DFT results

* Na₅Co₂S₄Br in I4mm: r2SCAN 50 K vibrational entropy 42 J/(mol K), 100 K vibrational entropy 133 J/(mol K), 200 K vibrational entropy 290 J/(mol K), 298 K vibrational entropy 398 J/(mol K), 600 K vibrational entropy 600 J/(mol K), 1000 K vibrational entropy 751 J/(mol K)